{"formula": "ZrTe2", "sg": "P-3m1, trigonal", "case": "two-dimensional (2D) nanosheet, 2 layers", "xc": "PW91", "workfunction [eV]": 4.84}
{"formula": "CsHg2AlF6", "sg": "Pmmm", "xc": "r2SCAN", "volume [Å³/atom]": 16.8}